Simulation summary

AgPS [Pnma, no. 62], missing silver atom, in the growth that favours it most by r2SCAN with HSE06 band edges → defect formation energy at mid-gap 0.37 eV
CePdCl6 [P-1] by r2SCAN+rVV10 → hole effective mass at 23° from the normal to the ab plane 2.9 m_e, effective mass of holes at 13° to the b-axis 7.3 m_e, valence-band hole effective mass at an angle of 8° to the reciprocal axis a* 16 m_e